With r²SCAN, we obtain for Ti2NiRu [P4/mmm] a reflectance at a wavelength of 450 nm of 50 %, a reflectance at a wavelength of 550 nm of 49 %, a reflectance at a wavelength of 633 nm of 52 % and a reflectance at a wavelength of 650 nm of 52 %.
Calculations on ScIrPtSn [F-43m] with r²SCAN yield a reflectance at a wavelength of 450 nm of 37 %, a reflectance at a wavelength of 550 nm of 41 %, a reflectance at a wavelength of 633 nm of 41 % and a reflectance at a wavelength of 650 nm of 42 %.
Calculations on Zr2NiAs [P21/m] with r²SCAN yield a reflectance at a wavelength of 450 nm of 45 %, a reflectance at a wavelength of 550 nm of 41 %, a reflectance at a wavelength of 633 nm of 46 % and a reflectance at a wavelength of 650 nm of 46 %.
Calculations on HfZnGaAl [Pmmm, #47] with r²SCAN yield a reflectance at a wavelength of 450 nm of 55 %, a reflectance at a wavelength of 550 nm of 54 %, a reflectance at a wavelength of 633 nm of 49 % and a reflectance at a wavelength of 650 nm of 48 %.
Calculations on Ca5MgGa4 [P4/mmm] with r²SCAN yield a reflectance at a wavelength of 450 nm of 56 %, a reflectance at a wavelength of 550 nm of 59 %, a reflectance at a wavelength of 633 nm of 68 % and a reflectance at a wavelength of 650 nm of 70 %.
Calculations on ScTaAl4 [F-43m] with r²SCAN yield a reflectance at a wavelength of 450 nm of 57 %, a reflectance at a wavelength of 550 nm of 60 %, a reflectance at a wavelength of 633 nm of 58 % and a reflectance at a wavelength of 650 nm of 59 %.
With r²SCAN+rVV10, we obtain for HgSe [P63/m] a reflectance at a wavelength of 450 nm of 27 %, a reflectance at a wavelength of 550 nm of 25 %, a reflectance at a wavelength of 633 nm of 25 % and a reflectance at a wavelength of 650 nm of 25 %.
Calculations on TiNi₁₅Si₄ [P4/mmm, #123] with r²SCAN yield a reflectance at a wavelength of 450 nm of 60 %, a reflectance at a wavelength of 550 nm of 65 %, a reflectance at a wavelength of 633 nm of 68 % and a reflectance at a wavelength of 650 nm of 68 %.